First-principles data

Q: What does DFT (r2SCAN) give for AuTi₃S₆ (R3̄)?
A: The states at Fermi level with spin-orbit coupling is 0.35 per eV per atom.

Q: What does DFT (r2SCAN) give for Hf₆RuIn₂ (P6̄2m)?
A: The states at Fermi level with spin-orbit coupling is 0.98 per eV per atom.

Q: What does DFT (r2SCAN) give for Nb12Bi3Sb (Pmmm)?
A: The states at Fermi level with spin-orbit coupling is 0.31 per eV per atom.

Q: What does DFT (r2SCAN) give for RaIr₂As₂ (I4/mmm)?
A: The states at Fermi level with spin-orbit coupling is 0.54 per eV per atom.

Q: What does r²SCAN+rVV10 give for Rb₃NpSn₂Te₆ (C2/m)?
A: The states at Fermi level with spin-orbit coupling is 0.34 per eV per atom.

Task: estimate the DFT (r2SCAN) result for Sr₂RhAuIn₄ (Amm2).
Answer: states at Fermi level with spin-orbit coupling 0.42 per eV per atom

Task: estimate the DFT (r2SCAN) result for BaPtGa₄ (Cmcm).
Answer: states at Fermi level with spin-orbit coupling 0.33 per eV per atom

Q: What does r²SCAN+rVV10 give for AgSn2Se4 (Fd-3m)?
A: The states at Fermi level with spin-orbit coupling is 0.44 per eV per atom.

Q: What does DFT (r2SCAN) give for Pt₂AuZn₄ (Cmmm)?
A: The states at Fermi level with spin-orbit coupling is 0.25 per eV per atom.

Task: estimate the DFT (r2SCAN) result for KThCu₂P₂ (P3̄m1).
Answer: states at Fermi level with spin-orbit coupling 0.35 per eV per atom

Task: estimate the DFT (r2SCAN) result for ZrTi₂AuO (P4/mmm).
Answer: states at Fermi level with spin-orbit coupling 0.41 per eV per atom

Q: What does DFT (r2SCAN) give for HfCoNiSi₂ (I4̄m2)?
A: The states at Fermi level with spin-orbit coupling is 0.34 per eV per atom and the cohesive energy with spin-orbit coupling is 5.63 eV/atom.

Q: What does DFT (r2SCAN) give for ErRhSn (P6̄2m)?
A: The states at Fermi level with spin-orbit coupling is 0.53 per eV per atom.

Task: estimate the DFT (r2SCAN) result for Eu₃SbO₆ (R3̄).
Answer: states at Fermi level with spin-orbit coupling 1.40 per eV per atom

Q: What does DFT (r2SCAN) give for MgHfAgAu (F4̄3m)?
A: The states at Fermi level with spin-orbit coupling is 0.44 per eV per atom.

Q: What does r²SCAN+rVV10 give for Th₂IrCl₂ (C2/m)?
A: The states at Fermi level with spin-orbit coupling is 0.70 per eV per atom.

Q: What does DFT (r2SCAN) give for Ca2MnPt7P3 (I-4m2)?
A: The states at Fermi level with spin-orbit coupling is 0.31 per eV per atom and the cohesive energy with spin-orbit coupling is 5.06 eV/atom.

Q: What does DFT (r2SCAN) give for NbPt₆Zn (P4/mmm)?
A: The states at Fermi level with spin-orbit coupling is 0.51 per eV per atom and the cohesive energy with spin-orbit coupling is 5.42 eV/atom.

Task: estimate the DFT (r2SCAN) result for Pd₃Au₃Al₂ (P6̄2m).
Answer: states at Fermi level with spin-orbit coupling 0.42 per eV per atom

Task: estimate the DFT (r2SCAN) result for HfTcRhSn (F4̄3m).
Answer: states at Fermi level with spin-orbit coupling 0.03 per eV per atom

Task: estimate the DFT (r2SCAN) result for Hf₃Nb₃Al₂ (Pmmm).
Answer: states at Fermi level with spin-orbit coupling 0.96 per eV per atom and cohesive energy with spin-orbit coupling 5.76 eV/atom

Task: estimate the DFT (r2SCAN) result for PbCr3S5 (C2/m).
Answer: states at Fermi level with spin-orbit coupling 0.23 per eV per atom

Q: What does DFT (r2SCAN) give for TaNiVS4 (Imma)?
A: The states at Fermi level with spin-orbit coupling is 0.32 per eV per atom and the cohesive energy with spin-orbit coupling is 5.09 eV/atom.

Task: estimate the DFT (r2SCAN) result for PaPSe (I4/mmm).
Answer: states at Fermi level with spin-orbit coupling 1.04 per eV per atom